Crystal & Symmetry & Method & Result \\
\hline
FeSbO4 & Cmmm & r2SCAN+U & Fe-projected mean phonon frequency 247 1/cm; Sb-projected mean phonon frequency 237 1/cm; O-projected mean phonon frequency 468 1/cm \\
alpha-Ga4GeO8 & C2/m, #12 & r²SCAN & Ga-projected mean phonon frequency 249 1/cm; Ge-projected mean phonon frequency 275 1/cm; O-projected mean phonon frequency 500 1/cm \\
trigonal manganese scandium iridium oxide MnScIrO6 & P-31c, #163 & r2SCAN+U & Mn-projected mean phonon frequency 262 1/cm; Sc-projected mean phonon frequency 257 1/cm; Ir-projected mean phonon frequency 190 1/cm; O-projected mean phonon frequency 433 1/cm \\
Heusler ScNi2Sn & Fm-3m, #225 & r²SCAN & Sc-projected mean phonon frequency 227 1/cm; Ni-projected mean phonon frequency 127 1/cm; Sn-projected mean phonon frequency 139 1/cm \\
cubic cadmium oxide (CdO) & Fm-3m, #225 & r²SCAN & Cd-projected mean phonon frequency 131 1/cm; O-projected mean phonon frequency 326 1/cm \\
rhombohedral GaAlSbAs & R3m, #160 & r2SCAN+rVV10 & Ga-projected mean phonon frequency 159 1/cm; Al-projected mean phonon frequency 307 1/cm; Sb-projected mean phonon frequency 127 1/cm; As-projected mean phonon frequency 168 1/cm \\
orthorhombic barium thiosilicate (Ba2SiS4) & Pnma, #62 & r2SCAN+rVV10 & Ba-projected mean phonon frequency 78 1/cm; Si-projected mean phonon frequency 405 1/cm; S-projected mean phonon frequency 221 1/cm \\
rhombohedral CaTi(SO4)3 & R3c, #161 & r²SCAN & Ca-projected mean phonon frequency 228 1/cm; Ti-projected mean phonon frequency 316 1/cm; S-projected mean phonon frequency 684 1/cm; O-projected mean phonon frequency 505 1/cm \\